First-principles data

Crystal	Symmetry	Theory	Remark	Calculated E_gap [eV]
BaZn2Sb2	P-3m1	r²SCAN	without spin-orbit coupling	0.00
FeAs2O6	C2/m	GW (G₀W₀@r2SCAN)	-	2.13
triclinic V5PtNa18Cl36	P-1	HSE	-	2.08
tetragonal WRh2O6	P4_2/mnm	r2SCAN+SOC	doubtful: the gap is so narrow that the bands may be crossed or inverted	0.03